First-principles data

## Ca2Bi10O17 in P1, triclinic
r²SCAN results
remark: signs depend on the cell's orientation
second-harmonic generation coefficient d33: -1.99 pm/V
second-harmonic generation coefficient d22: 1.98 pm/V
second-harmonic generation coefficient d32: -1.84 pm/V
second-harmonic generation coefficient d12: 1.66 pm/V
second-harmonic generation coefficient d11: -1.43 pm/V
second-harmonic generation coefficient d16: 1.06 pm/V

## BaLa2Se4 in I-42d, tetragonal
r²SCAN results
remark: signs depend on the cell's orientation
second-harmonic generation coefficient d14: 7.39 pm/V

## zinc indium telluride in I-42m, tetragonal
r²SCAN results
remark: signs depend on the cell's orientation
second-harmonic generation coefficient d14: -98.0 pm/V

## C5H10ErNO8 in P21
r²SCAN results
remark: signs depend on the cell's orientation
second-harmonic generation coefficient d22: -0.36 pm/V
second-harmonic generation coefficient d23: 0.22 pm/V
second-harmonic generation coefficient d16: 0.16 pm/V
second-harmonic generation coefficient d14: -0.15 pm/V